Computed values

stannite Cu2ZnGeS4 in I-42m, Sb on Ge's site by r2SCAN with HSE06 band edges -> (+/0) level relative to the valence band maximum 0.74 eV, (+/0) level's depth below the conduction band minimum 0.90 eV, (0/-) level relative to the valence band maximum 1.28 eV, (0/-) level's depth below the conduction band minimum 0.36 eV
monoclinic AgLa₃O₆ in P2/m, no. 10, point defect V_O, site 2l at 0.5 0.25 0.5 by hybrid DFT (HSE06) (remark: further charges may be stable) -> (2+/+) level relative to the valence band maximum 1.77 eV, (2+/+) level's depth below the conduction band minimum 0.69 eV
rhombohedral magnesium orthotellurate (Mg₃TeO₆) in R3̄, no. 148, point defect V_Te, site 3b at 0 0 0.5 by r2SCAN with HSE06 band edges -> (4+/3+) level relative to the valence band maximum 0.05 eV, (4+/3+) level's depth below the conduction band minimum 5.05 eV, (3+/2+) level relative to the valence band maximum 1.37 eV, (3+/2+) level's depth below the conduction band minimum 3.73 eV, (2+/+) level relative to the valence band maximum 2.15 eV, (2+/+) level's depth below the conduction band minimum 2.95 eV
MgIn2S4 in Fd-3m, Mg vacancy by hybrid DFT (HSE06) -> (2+/2-) level relative to the valence band maximum 1.20 eV, (2+/2-) level's depth below the conduction band minimum 1.55 eV
wurtzite boron monophosphide in P6₃mc, no. 186, point defect C_P by r2SCAN with HSE06 band edges -> (0/-) level relative to the valence band maximum 0.08 eV, (0/-) level's depth below the conduction band minimum 1.63 eV
orthorhombic Tm₃B₅O₁₂ in Pmna, no. 53, point defect Ge_B, site 4h at 0 0.46 0.85 by hybrid DFT (HSE06) (remark: 4f levels left out) -> (+/-) level relative to the valence band maximum 5.13 eV, (+/-) level's depth below the conduction band minimum 2.04 eV
triclinic Ca₅Ge₃O₁₁ in P1̄, no. 2, point defect V_O, site 2i at 0.29 0.99 0.1 by hybrid DFT (HSE06) (remark: further charges may be stable) -> (2+/0) level relative to the valence band maximum 3.02 eV, (2+/0) level's depth below the conduction band minimum 2.17 eV
cubic K₃P₆N₁₁ in P4₁32, no. 213, point defect S_N, site 12d at 0.12 0.2 0.45 by r2SCAN with HSE06 band edges -> (+/-) level relative to the valence band maximum 3.50 eV, (+/-) level's depth below the conduction band minimum 1.90 eV, (-/3-) level relative to the valence band maximum 4.39 eV, (-/3-) level's depth below the conduction band minimum 1.00 eV
tetragonal AlInP₂ in P4̄m2, no. 115, point defect Mg_Al by r2SCAN with HSE06 band edges -> (0/-) level relative to the valence band maximum 0.07 eV, (0/-) level's depth below the conduction band minimum 2.20 eV
monoclinic CaB₅O₈(OH)·H₂O in P2₁/c, no. 14, point defect Hᵢ by r2SCAN+rVV10 with HSE06 band edges -> (+/-) level relative to the valence band maximum 4.16 eV, (+/-) level's depth below the conduction band minimum 3.16 eV
AgCdAlTe3 in Cm, interstitial H by hybrid DFT (HSE06) -> (+/-) level relative to the valence band maximum 0.53 eV, (+/-) level's depth below the conduction band minimum 0.80 eV
rhombohedral AlInAs₂ in R3m, no. 160, point defect As_In by hybrid DFT (HSE06) -> (2+/+) level relative to the valence band maximum 0.39 eV, (2+/+) level's depth below the conduction band minimum 0.99 eV, (+/0) level relative to the valence band maximum 0.75 eV, (+/0) level's depth below the conduction band minimum 0.63 eV
ottemannite ditin trisulfide, point defect Cl_S, site 4c at 0.28 0.25 0.71 by r2SCAN+rVV10 with HSE06 band edges (remark: further charges may be stable) -> (+/-) level relative to the valence band maximum 0.96 eV, (+/-) level's depth below the conduction band minimum 0.28 eV
monoclinic TaLaBa₂O₆ in C2/m, no. 12, point defect Hᵢ by r2SCAN with HSE06 band edges -> (+/-) level relative to the valence band maximum 3.80 eV, (+/-) level's depth below the conduction band minimum 1.30 eV
α-quartz silicon(IV) oxide, Al_Si–Al_Si complex by hybrid DFT (HSE06) -> (-/2-) level relative to the valence band maximum 3.39 eV, (-/2-) level's depth below the conduction band minimum 4.39 eV
rhombohedral AlZnAsSe in R3m, no. 160, point defect Ni_Zn by hybrid DFT (HSE06) -> (0/-) level relative to the valence band maximum 1.36 eV, (0/-) level's depth below the conduction band minimum 1.06 eV
1T-stannic selenide, point defect Hᵢ by hybrid DFT (HSE06) -> (+/0) level relative to the valence band maximum 1.28 eV, (+/0) level's depth below the conduction band minimum 0.02 eV
tetragonal Cd₂GeSiP₄ in I4̄, no. 82, point defect V_P by hybrid DFT (HSE06) (remark: further charges may be stable) -> (3+/+) level relative to the valence band maximum 0.05 eV, (3+/+) level's depth below the conduction band minimum 2.03 eV, (+/0) level relative to the valence band maximum 0.86 eV, (+/0) level's depth below the conduction band minimum 1.22 eV, (0/-) level relative to the valence band maximum 0.92 eV, (0/-) level's depth below the conduction band minimum 1.16 eV
monoclinic MgCu₂SiTeSe₃ in Cm, no. 8, point defect N_Te by r2SCAN with HSE06 band edges -> (0/-) level relative to the valence band maximum 0.08 eV, (0/-) level's depth below the conduction band minimum 1.70 eV
Sc2TeO6 in P42/mnm, Sb on Te's site by r2SCAN with HSE06 band edges (remark: further charges may be stable) -> (0/-) level relative to the valence band maximum 0.61 eV, (0/-) level's depth below the conduction band minimum 3.74 eV
tetragonal SnZnCuAgTe₄ in I4̄, no. 82, point defect Cu_Zn by r2SCAN+rVV10 with HSE06 band edges -> (0/-) level relative to the valence band maximum 0.06 eV, (0/-) level's depth below the conduction band minimum 0.38 eV
monoclinic CuSrSbOSe₂ in P2₁/m, no. 11, point defect Hᵢ by hybrid DFT (HSE06) (remark: further charges may be stable) -> (+/-) level relative to the valence band maximum 1.27 eV, (+/-) level's depth below the conduction band minimum 0.59 eV
wurtzite GaN in P63mc, In on Ga's site next to interstitial Ga by hybrid DFT (HSE06) -> (3+/+) level relative to the valence band maximum 2.01 eV, (3+/+) level's depth below the conduction band minimum 1.19 eV
monoclinic ZrPO₄F in C2/c, no. 15, point defect Al_Zr by r2SCAN with HSE06 band edges (remark: further charges may be stable) -> (0/-) level relative to the valence band maximum 1.83 eV, (0/-) level's depth below the conduction band minimum 4.30 eV
bytízite (Cu₃SbSe₃), point defect Co_Cu, site 4c at 0.21 0.25 0.05 by r2SCAN with HSE06 band edges -> (0/-) level relative to the valence band maximum 1.05 eV, (0/-) level's depth below the conduction band minimum 0.27 eV, (-/2-) level relative to the valence band maximum 1.23 eV, (-/2-) level's depth below the conduction band minimum 0.08 eV
c-boron monoarsenide, Si_As–Si_As complex by hybrid DFT (HSE06) -> (-/2-) level relative to the valence band maximum 0.37 eV, (-/2-) level's depth below the conduction band minimum 1.45 eV
orthorhombic Cu₂SiSeS₂ in Imm2, no. 44, vanadium at the Cu position by r2SCAN with HSE06 band edges (remark: further charges may be stable) -> (2+/+) level relative to the valence band maximum 0.15 eV, (2+/+) level's depth below the conduction band minimum 1.11 eV
orthorhombic BeZn₂O₃ in Imm2, no. 44, point defect Oᵢ by r2SCAN with HSE06 band edges -> (+/0) level relative to the valence band maximum 0.69 eV, (+/0) level's depth below the conduction band minimum 2.88 eV, (0/-) level relative to the valence band maximum 2.57 eV, (0/-) level's depth below the conduction band minimum 1.00 eV
rhombohedral barium fluorotitanate (BaTiF₆) in R3̄m, no. 166, point defect Fᵢ by r2SCAN with HSE06 band edges -> (+/0) level relative to the valence band maximum 1.49 eV, (+/0) level's depth below the conduction band minimum 5.22 eV, (0/-) level relative to the valence band maximum 2.64 eV, (0/-) level's depth below the conduction band minimum 4.07 eV
melt-quenched amorphous Y₀.₄O₀.₆, point defect W_Y, mean over sites by hybrid DFT (HSE06) (remark: this method failed its lab check; a learned potential made the glass) -> (0/-) level relative to the valence band maximum 4.31 eV, (0/-) level's depth below the conduction band minimum 0.85 eV, (2+/0) level relative to the valence band maximum 3.54 eV, (2+/0) level's depth below the conduction band minimum 1.61 eV, (+/-) level relative to the valence band maximum 4.01 eV, (+/-) level's depth below the conduction band minimum 1.14 eV
monoclinic hafnium(IV) oxide, Sn_Hf–Ta_Hf complex by DFT (r2SCAN) (remark: some electrons of Sn_Hf–Ta_Hf(-2) may be the host's own; some electrons of Sn_Hf–Ta_Hf(-3) may be the host's own) -> (2-/3-) level relative to the valence band maximum 4.72 eV
monoclinic Tl₂Rb₃I₅ in C2/m, no. 12, point defect Hᵢ by hybrid DFT (HSE06) -> (+/-) level relative to the valence band maximum 1.82 eV, (+/-) level's depth below the conduction band minimum 1.99 eV